Computed values

Pnma CaTiO3(100) on F-43m AlSb(110); r2SCAN+rVV10; ideal work of separation: 0.889 J/m²; shortest film–substrate distance: 1.76 angstrom; interface dipole barrier: -0.558 eV
Ca2Fe2O5 (space group Fmmm); r2SCAN+SOC; magnetic anisotropy constant K: 0.13 MJ/m³; E_MAE: 0.046 meV per magnetic atom
Ag2NiF5 (space group Pbam); r2SCAN+U; site-projected magnetic moment of Ag: 0.32 μ_B; site-projected magnetic moment of Ni: 1.76 μ_B
Ca2La2MgTi3O12 (space group P1); DFT (r2SCAN) (remark: signs depend on the cell's orientation); piezoelectric strain constant d11: 4.6 pC/N; piezoelectric strain constant d12: 18.2 pC/N; piezoelectric strain constant d13: -3.1 pC/N; piezoelectric strain constant d14: 13.5 pC/N; piezoelectric strain constant d15: -3.3 pC/N; piezoelectric strain constant d16: 6.3 pC/N
Sc2Mg2Ru (space group I4/mmm); DFT (r2SCAN); K0: 65 GPa
MgZrRu4 (space group F-43m), (001) in-plane biaxial strain of +1%; hybrid DFT (HSE06); calculated energy band gap: 0.00 eV
In5Ga2Sn (space group P-1); DFT (r2SCAN); imaginary part of the interband dielectric function at 0.5 eV: 184; imaginary part of the interband dielectric function at 0.75 eV: 92; imaginary part of the interband dielectric function at 1 eV: 53; imaginary part of the interband dielectric function at 1.25 eV: 43; imaginary part of the interband dielectric function at 1.5 eV: 36; imaginary part of the interband dielectric function at 2 eV: 24
ordered CaPd2Sb0.5As1.5 (space group P-4m2); DFT (r2SCAN); Drude plasma frequency: 3.95 eV; square root of the mean-square Fermi velocity: 5.53 ×10⁵ m/s; ρλ: 18.0 ×10⁻¹⁶ Ω m²; lowest plasma frequency ωp: 3.93 eV; largest principal value of ωp: 3.97 eV; resistivity × MFP along the best axis: 17.5 ×10⁻¹⁶ Ω m²
BaTeO4 (space group P2_1/c); hybrid DFT (HSE06); high-frequency dielectric constant: 3.08; n: 1.75; birefringence δ: 0.082; reflectance R (hν < Eg): 0.075; electronic polarisability: 9.94 Å³ per formula unit
C12H16Br2CuN8 (space group C2/c); r2SCAN+rVV10; density-of-states mass of conduction electrons: 16 m₀; conduction-band effective DOS at 300 K: 1.6e+21 cm^-3; energy separation to the next conduction band of the same spin: 0.00 eV; E_CBM(opposite spin) − E_CBM: 2.18 eV; mdh*: 16 m₀; hole effective density of states (Nv) at 300 K: 1.7e+21 cm^-3
ZrIr (space group Pm-3m); rVV10; net magnetic moment μ: 0.00 μB/atom
Mn2CoAl (space group F-43m); PBEsol+DMFT; maximum dynamically screened moment of a d shell in the paramagnetic state: 3.161 μ_B; maximum equal-time d-shell moment: 3.416 μ_B
Sc2CoIn (space group P4/mmm); DFT (r2SCAN); imaginary part of the interband dielectric function at 3 eV: 19; imaginary part of the interband dielectric function at 5 eV: 8.8
Pu3Au4Zn2 (space group C2/m); DFT (r2SCAN); net magnetic moment μ: 0.00 μB/atom
C10H8Br2CdN2 (space group Pban); hybrid DFT (HSE06); calculated direct band gap: 3.74 eV; calculated Eg^SOC: 3.29 eV
Na2YMnSe4 (space group P2/m); hybrid DFT (HSE06); calculated energy gap for one spin direction: 2.67 eV
hexagonal La2O3 (space group P-3m1), uniaxial strain ∥ [1-100]: -0.75%; DFT (PBEsol); calculated energy band gap: 3.76 eV; vs experiment: unstrained La2O3 (P-3m1): band gap 5.4 eV
LiMnP3O9 (space group P2_12_12_1); r2SCAN+U; ⟨V_Bader⟩(Li): 3.1 Å³; ⟨V_Bader⟩(Mn): 9.8 Å³; ⟨V_Bader⟩(P): 2.9 Å³; ⟨V_Bader⟩(O): 15.5 Å³
LaZnGaAl2 (space group Imm2); MACE-MPA-0 (machine-learned potential); min. optical phonon freq. at Γ (imag. as negative): 62.97 cm⁻¹
Mg3Pd5 (space group Pbam); DFT (r2SCAN); volume-normalized absorption cross section of a small nanosphere in water (400–700 nm): 21 μm²/μm³; volume-normalized absorption cross section of a small nanosphere in water (700–1350 nm): 4.6 μm²/μm³
Li3Ba2NbN4 (space group C2/c), (001)-oriented surface, 19.1 Å slab; optB88-vdW (remark: doubtful: it includes the strain energy of another functional's geometry); surface energy σ: 1.09 J/m²
RbNiH (space group Cmcm); DFT (r2SCAN); net magnetic moment μ: 0.04 μB/atom
bridgmanite (MgSiO3) (space group Pnma), lithium replacing magnesium; DD-RSH-CAM (remark: further charges may be stable); (0/-1) CTL above the VBM: 2.17 eV; (0/-1) CTL below the CBM: 7.71 eV
Sr4PBr5 (space group C2/m); hybrid DFT (HSE06); calculated direct gap Eg,dir: 2.882 eV
ordered Lu2Si1.5Ge0.5O7 (space group Pm); DFT (r2SCAN); CBM effective mass: 0.51 m₀
Mo4Fe2Si5 (space group Ibam); DFT (r2SCAN); iron electric field gradient (Vzz): 3.97 ×10²¹ V/m²; Fe quadrupolar asymmetry parameter ηQ: 0.38
Mn2BiTe (space group P-6m2); DFT (r2SCAN); maximum sphere-projected spin moment: 4.27 μ_B; ΔE (lowest non-altermagnetic order minus lowest altermagnetic order): -119 meV per magnetic atom
Tl2Fe3S4 (space group Ibam); DFT (r2SCAN); energy above hull (E_hull): 0.0 meV/atom; E_coh: 3.88 eV per atom; mass density: 6.02 g cm⁻³; SOC-corrected formation energy: -0.512 eV per atom; vs experiment: density 6.15 g/cm³ (Cs2Mn3S4 type, X-ray density, X-ray diffraction)
MoSbP (space group C2/m); r2SCAN+rVV10; net magnetic moment μ: 0.00 μB/atom
CuNbO3 (space group R-3); SCAN; calculated energy band gap: 1.49 eV; vs experiment: CuNbO3 (phase not stated): band gap 2.0 eV (approximate)
NbFePt4 (space group C2/m); DFT (r2SCAN); C44: 80.1 GPa; C55: 100 GPa; C66: 106 GPa; C15: 25.3 GPa; C25: -52.0 GPa; C35: 10.9 GPa
VNiRuGe (space group I-4m2); DFT (r2SCAN); optical reflectivity R at 450 nm: 60 %; optical reflectivity R at 550 nm: 56 %; optical reflectivity R at 633 nm: 56 %; optical reflectivity R at 650 nm: 55 %